According to PBEsol, Ba4Cl5F3 (Pm) has a volume of the conventional unit cell of 296.4 Å³ and a number of formula units Z of 1.
According to LDA, cobalt monoboride (I4_1/amd, No. 141) has a volume of the conventional unit cell (16 atoms) of 118.7 Å³.
According to SevenNet-l3i5 (machine-learned potential), t-platinum dibismuthide has a volume of the conventional unit cell (9 atoms) of 243.4 Å³.
According to r²SCAN+rVV10, In2Ba3O6 (I4/mmm, No. 139) has a volume of the conventional unit cell (22 atoms) of 377.7 Å³.
According to PBEsol, Al3AsSb2 (P3m1, No. 156) has a volume of the conventional unit cell of 162.8 Å³ and a number of formula units Z of 1.
At the r²SCAN-L level, tetragonal sodium thiophosphate (P-42_1c, No. 114) shows a volume of the conventional unit cell of 336.2 Å³ and a number of atoms in the cell of 16.
According to PBE, delta-WN (P-6m2) has a volume of the conventional unit cell (Z = 1) of 20.71 Å³ and a volume per atom of 10.35 Å³.
At the PBE level, ZrI2Cl2 (Cmmm, No. 65) shows a volume of the conventional unit cell (10 atoms) of 422.6 Å³.
According to PBEsol, MnBaSO (P2_1/m, No. 11) (remark: doubtful: it relaxed to a cell whose proportions differ from the given one's by over 8%) has a volume of the conventional unit cell of 151.7 Å³ and a number of atoms in the cell of 8.
At the PBEsol level, Cd3O2S (Cc, No. 9) shows a volume of the conventional unit cell (Z = 4) of 443.5 Å³.
At the PET-OMAD-S (machine-learned potential) level, AlGa2InAs4 (R3m, No. 160) shows a volume of the conventional unit cell (hexagonal axes) of 578.7 Å³, a number of formula units Z of 3 and a volume per atom of 24.11 Å³.
At the PBEsol level, ScLi3 (Immm, No. 71) shows a volume of the conventional unit cell (8 atoms) of 161.7 Å³ and a volume per atom of 20.21 Å³.
At the r²SCAN+D4 level, Hg4Cd2Se3S3 (P1, No. 1) shows a volume of the conventional unit cell (12 atoms) of 326.3 Å³.
According to r²SCAN0, GaSiO3 (P-31m) has a volume of the conventional unit cell (10 atoms) of 112.2 Å³ and a volume per atom of 11.22 Å³.
At the r²SCAN level, Zn2NiCuSi (P2/m, No. 10) shows a volume of the conventional unit cell of 132.7 Å³ and a number of formula units Z of 2.
According to MACE-MPA-0 (machine-learned potential), hexagonal FeMnP (remark: doubtful: it relaxed to a cell whose proportions differ from the given one's by over 8%) has a volume of the conventional unit cell (9 atoms) of 99.99 Å³.